Calculated properties

With rev-vdW-DF2, we obtain for the Sn_W defect in BaW4O12 in #229 (1 in 8) (remark: doubtful: it includes the strain energy of another functional's geometry) a substitution energy of 2.77 eV.
Calculations on the Al_Ge defect in W2GeSi3 in #11 (1 in 4) with DFT-HSE06 (remark: doubtful: it includes the strain energy of another functional's geometry) yield a substitution energy of -0.61 eV.
Calculations on the Ti_Y defect in YScPt in #157 (1 in 9) with DFT-PBEsol yield a substitution energy of 1.19 eV.
With DFT-HSE06, we obtain for the Se_Si defect in Mg2Si in #225 (1 in 16) (remark: doubtful: it includes the strain energy of another functional's geometry) a substitution energy of -0.76 eV.